Calculated properties

compound, symmetry, system, method, volume at 300 K by SCPH in a learned potential [Å³ per atom], vibrational entropy at 300 K by SCPH in a learned potential [J/(mol K)]
AgInSSe, No. 24, temperature: 300, "PET-MAD, anharmonic (SCPH), at 300 K, on a structure that the potential relaxed and DFT didn't", 26.29, 164.8
O10Sn2Ti3, No. 35, temperature: 300, "PET-MAD, anharmonic (SCPH), at 300 K, on a structure that the potential relaxed and DFT didn't", 11.20, 255
Ag2Br6Cd3I12Mg5, No. 150, temperature: 300, "PET-OMAD, anharmonic (SCPH), at 300 K, on a structure that the potential relaxed and DFT didn't", 31.72, 1330
Cu4HfTe4, I-42m, temperature: 300, "PET-OMAD, anharmonic (SCPH), at 300 K, on a structure that the potential relaxed and DFT didn't", 24.27, 370.8
As2Bi2Sr3, No. 43, temperature: 300, "PET-OMAD, anharmonic (SCPH), at 300 K, on a structure that the potential relaxed and DFT didn't", 31.97, 331.8
Ga3O7V, No. 160, temperature: 300, "PET-MAD, anharmonic (SCPH), at 300 K, on a structure that the potential relaxed and DFT didn't", 11.94, 205